Simulation summary

L11 PtCu in R-3m
functional: r2SCAN meta-GGA
electronic DOS in a window of about ±0.2 eV centered on the Fermi energy: 0.392 states/eV per atom
average Fermi velocity: 7.971 10⁵ m/s

Mg6CdAl in P4/mmm
functional: PBEsol+D3(BJ)
electronic DOS in a window of about ±0.2 eV centered on the Fermi energy: 0.391 states/eV per atom

hexagonal Ir1 Ru3 in P-6m2, (11-20) surface, film 8.1 angstroms in thickness
functional: r2SCAN meta-GGA
electronic DOS in a window of about ±0.2 eV centered on the Fermi energy: 1.365 states/eV per atom

tetragonal iridium monosilicide in P4/nmm
functional: DFT (PBEsol)
electronic DOS in a window of about ±0.2 eV centered on the Fermi energy: 0.632 states/eV per atom
average Fermi velocity: 4.826 10⁵ m/s

trigonal Cu2 In1 Pd3 in P-3m1
functional: HSE06 hybrid DFT
electronic DOS in a window of about ±0.2 eV centered on the Fermi energy: 0.308 states/eV per atom

NiAs-type BeTe in P63/mmc
functional: PBEsol+D3(BJ)+SOC
electronic DOS in a window of about ±0.2 eV centered on the Fermi energy: 0.143 states/eV per atom

tetragonal Cd1 Co2 N1 Ni1 in P4/mmm, using the Co2NiZnN cell parameters
functional: r2SCAN meta-GGA
electronic DOS in a window of about ±0.2 eV centered on the Fermi energy: 0.478 states/eV per atom
spin polarization near E_F: -60.52 %
largest local spin magnetic moment μ_spin: 1.324 μ_B

orthorhombic Ga3 Y4 Zn1 in Imm2, (100) surface, film 4.0 angstroms in thickness
functional: HSE06 hybrid DFT
electronic DOS in a window of about ±0.2 eV centered on the Fermi energy: 0.670 states/eV per atom

cubic Ni1 P1 Si1 in F-43m, using the NiAlP cell parameters
functional: r2SCAN-L
electronic DOS in a window of about ±0.2 eV centered on the Fermi energy: 0.535 states/eV per atom
average Fermi velocity: 5.554 10⁵ m/s
largest local spin magnetic moment μ_spin: 0.001 μ_B

tetragonal Cr1 N1 Nb1 in P4/nmm
functional: SCAN
electronic DOS in a window of about ±0.2 eV centered on the Fermi energy: 0.372 states/eV per atom

tetragonal Ag1 Y2 in I4/mcm
functional: HSE06 hybrid DFT
electronic DOS in a window of about ±0.2 eV centered on the Fermi energy: 1.297 states/eV per atom

monoclinic Al1 Ni1 in C2/m, -3% (001) biaxial strain
functional: r2SCAN meta-GGA
electronic DOS in a window of about ±0.2 eV centered on the Fermi energy: 0.353 states/eV per atom
elastic strain energy: 23.64 meV/atom
average in-plane normal stress (+ tensile, − compressive): -10.05 GPa

monoclinic C1 Mo1 Si2 Ta1 Y2 in Cm, using the Y2CrMoCSi2 cell parameters
functional: MN15-L
electronic DOS in a window of about ±0.2 eV centered on the Fermi energy: 0.390 states/eV per atom

cubic Ni1 Pd1 Sb1 in F-43m
functional: MS1
electronic DOS in a window of about ±0.2 eV centered on the Fermi energy: 0.618 states/eV per atom
average Fermi velocity: 7.012 10⁵ m/s

monoclinic Pt1 Si4 Zr4 in C2/m
functional: AM05
electronic DOS in a window of about ±0.2 eV centered on the Fermi energy: 0.526 states/eV per atom

CrRh4NiGa2 in P4/mmm
functional: TASK
electronic DOS in a window of about ±0.2 eV centered on the Fermi energy: 0.999 states/eV per atom
spin polarization near E_F: -5.65 %
largest local spin magnetic moment μ_spin: 3.304 μ_B

tetragonal Ru5 Sc4 Y1 in P4/mmm
functional: vdW-DF2
remark: doubtful
electronic DOS in a window of about ±0.2 eV centered on the Fermi energy: 0.847 states/eV per atom

hexagonal iron germanium telluride in P63/mmc, 2D slab, thickness of 2 layers
functional: DFT-LDA
electronic DOS in a window of about ±0.2 eV centered on the Fermi energy: 0.860 states/eV per atom
spin polarization near E_F: -12.80 %
largest local spin magnetic moment μ_spin: 2.280 μ_B

cubic Hf1 Ir2 Sc1 in Fm-3m
functional: SOGGA11
electronic DOS in a window of about ±0.2 eV centered on the Fermi energy: 0.754 states/eV per atom
average Fermi velocity: 5.097 10⁵ m/s
directionally averaged bare plasma frequency: 6.260 eV
directionally averaged resistivity–mean free path product: 7.884 10⁻¹⁶ Ω m²

tetragonal Ag1 Au4 Ni1 in P4/mmm, under +3% shear between [100] and [001]
functional: HSE06 hybrid DFT
electronic DOS in a window of about ±0.2 eV centered on the Fermi energy: 0.314 states/eV per atom
elastic strain energy: 1.353 meV/atom
stress in shear: 1.202 GPa

CaSc2In4 in I4/mmm
functional: DFT (PBEsol)
electronic DOS in a window of about ±0.2 eV centered on the Fermi energy: 0.841 states/eV per atom
Voigt–Reuss–Hill shear modulus: 33.64 GPa
VRH Young's modulus: 84.95 GPa
elastic constant C11: 106.6 GPa
elastic constant C12: 44.78 GPa
elastic constant C13: 39.09 GPa

Pt2Ni3Al5 in P4/mmm
functional: r2SCAN meta-GGA
electronic DOS in a window of about ±0.2 eV centered on the Fermi energy: 0.374 states/eV per atom

cubic Cu3 Hf1 S4 in P-43m, using the HfAg3S4 cell parameters
functional: PBEsol+SOC
electronic DOS in a window of about ±0.2 eV centered on the Fermi energy: 1.059 states/eV per atom

orthorhombic Fe1 Ge2 Y1 in Cmcm
functional: DFT (PBEsol)
electronic DOS in a window of about ±0.2 eV centered on the Fermi energy: 0.909 states/eV per atom

orthorhombic C1 N3 V4 in Cmm2
functional: rev-vdW-DF2
electronic DOS in a window of about ±0.2 eV centered on the Fermi energy: 0.589 states/eV per atom

rhombohedral Cu1 Sr1 in R-3m
functional: r2SCAN+SOC
electronic DOS in a window of about ±0.2 eV centered on the Fermi energy: 0.539 states/eV per atom
average Fermi velocity: 5.210 10⁵ m/s

tetragonal C1 N2 Nb1 Zr2 in I4mm, using the HfZr2CN2 cell parameters
functional: r2SCAN+SOC
electronic DOS in a window of about ±0.2 eV centered on the Fermi energy: 0.319 states/eV per atom

monoclinic Al1 Sn1 Ti4 in C2/m
functional: DFT (PBEsol)
electronic DOS in a window of about ±0.2 eV centered on the Fermi energy: 0.787 states/eV per atom
Voigt–Reuss–Hill shear modulus: 64.08 GPa
VRH Young's modulus: 163.8 GPa
directionally averaged bare plasma frequency: 3.291 eV
directionally averaged resistivity–mean free path product: 17.17 10⁻¹⁶ Ω m²
Voigt-Reuss-Hill Poisson ratio ν_VRH: 0.278

InAlAsSb in P4/mmm, on the lattice of InGaAsSb
functional: HSE06 hybrid DFT
electronic DOS in a window of about ±0.2 eV centered on the Fermi energy: 0.486 states/eV per atom
average Fermi velocity: 8.284 10⁵ m/s

C40 TaSi2 in P6422, +1% uniaxial strain along [11-20]
functional: HSE06 hybrid DFT
electronic DOS in a window of about ±0.2 eV centered on the Fermi energy: 0.251 states/eV per atom

Ti3MoRu4 in P4/mmm
functional: EV93
electronic DOS in a window of about ±0.2 eV centered on the Fermi energy: 0.548 states/eV per atom

hexagonal Co1 Ge1 Ti1 in P-62m, uniaxial [11-20] strain of -3.6%, laterally clamped
functional: DFT-LDA
electronic DOS in a window of about ±0.2 eV centered on the Fermi energy: 0.828 states/eV per atom
largest local spin magnetic moment μ_spin: 0.001 μ_B